First-principles data

## alpha-BO7PZn3
r²SCAN results
vibrational entropy at 50 K: 16 J/(mol K)
vibrational entropy at 100 K: 56 J/(mol K)
vibrational entropy at 200 K: 142 J/(mol K)
vibrational entropy at 298 K: 214 J/(mol K)
vibrational entropy at 600 K: 377 J/(mol K)
vibrational entropy at 1000 K: 516 J/(mol K)

## AgMgSe4Zn2 [No. 121]
r2SCAN+rVV10 results
vibrational entropy at 50 K: 53.6 J/(mol K)
vibrational entropy at 100 K: 126.4 J/(mol K)
vibrational entropy at 200 K: 236.8 J/(mol K)
vibrational entropy at 298 K: 310.4 J/(mol K)
vibrational entropy at 600 K: 445.6 J/(mol K)
vibrational entropy at 1000 K: 547.2 J/(mol K)

## CuS7SiY3 [No. 173]
r²SCAN results
vibrational entropy at 50 K: 26 J/(mol K)
vibrational entropy at 100 K: 97 J/(mol K)
vibrational entropy at 200 K: 233 J/(mol K)
vibrational entropy at 298 K: 334 J/(mol K)
vibrational entropy at 600 K: 529 J/(mol K)
vibrational entropy at 1000 K: 679 J/(mol K)

## Sc3SnO [P4/mbm]
r²SCAN results
vibrational entropy at 50 K: 11.0 J/(mol K)
vibrational entropy at 100 K: 40.0 J/(mol K)
vibrational entropy at 200 K: 98.0 J/(mol K)
vibrational entropy at 298 K: 140.5 J/(mol K)
vibrational entropy at 600 K: 223.0 J/(mol K)
vibrational entropy at 1000 K: 286.0 J/(mol K)

## Ni4ZnZr [No. 216]
r²SCAN results
vibrational entropy at 50 K: 13.8 J/(mol K)
vibrational entropy at 100 K: 55.8 J/(mol K)
vibrational entropy at 200 K: 132.0 J/(mol K)
vibrational entropy at 298 K: 185.4 J/(mol K)
vibrational entropy at 600 K: 285.6 J/(mol K)
vibrational entropy at 1000 K: 361.2 J/(mol K)

## EuI2 [No. 61]
r2SCAN+rVV10 results
vibrational entropy at 50 K: 39.3 J/(mol K)
vibrational entropy at 100 K: 81.6 J/(mol K)
vibrational entropy at 200 K: 130.5 J/(mol K)
vibrational entropy at 298 K: 159.9 J/(mol K)
vibrational entropy at 600 K: 212.1 J/(mol K)
vibrational entropy at 1000 K: 250.2 J/(mol K)

## HgIn2S4 thiospinel
r²SCAN results
vibrational entropy at 50 K: 39.2 J/(mol K)
vibrational entropy at 100 K: 93.1 J/(mol K)
vibrational entropy at 200 K: 182.0 J/(mol K)
vibrational entropy at 298 K: 244.3 J/(mol K)
vibrational entropy at 600 K: 361.2 J/(mol K)
vibrational entropy at 1000 K: 449.4 J/(mol K)

## Ba2Fe3O8Y [No. 123]
r2SCAN+U results
vibrational entropy at 50 K: 18 J/(mol K)
vibrational entropy at 100 K: 76 J/(mol K)
vibrational entropy at 200 K: 204 J/(mol K)
vibrational entropy at 298 K: 309 J/(mol K)
vibrational entropy at 600 K: 528 J/(mol K)
vibrational entropy at 1000 K: 700 J/(mol K)

## O2Te [No. 46]
r²SCAN results
vibrational entropy at 50 K: 10.5 J/(mol K)
vibrational entropy at 100 K: 26.7 J/(mol K)
vibrational entropy at 200 K: 54.6 J/(mol K)
vibrational entropy at 298 K: 76.5 J/(mol K)
vibrational entropy at 600 K: 122.1 J/(mol K)
vibrational entropy at 1000 K: 158.7 J/(mol K)
measured: O2Te (P41212): standard entropy = 16.99 cal/(mol K) (298 K)

## BaH6O6Sn [No. 14]
r²SCAN results
vibrational entropy at 50 K: 22 J/(mol K)
vibrational entropy at 100 K: 64 J/(mol K)
vibrational entropy at 200 K: 150 J/(mol K)
vibrational entropy at 298 K: 221 J/(mol K)
vibrational entropy at 600 K: 385 J/(mol K)
vibrational entropy at 1000 K: 526 J/(mol K)

## Ba2F2GeS3 [No. 62]
r²SCAN results
vibrational entropy at 50 K: 28.0 J/(mol K)
vibrational entropy at 100 K: 85.6 J/(mol K)
vibrational entropy at 200 K: 185.6 J/(mol K)
vibrational entropy at 298 K: 255.2 J/(mol K)
vibrational entropy at 600 K: 388.8 J/(mol K)
vibrational entropy at 1000 K: 488.8 J/(mol K)

## La6SbO12 [R-3]
r²SCAN results
vibrational entropy at 50 K: 38 J/(mol K)
vibrational entropy at 100 K: 135 J/(mol K)
vibrational entropy at 200 K: 327 J/(mol K)
vibrational entropy at 298 K: 479 J/(mol K)
vibrational entropy at 600 K: 781 J/(mol K)
vibrational entropy at 1000 K: 1018 J/(mol K)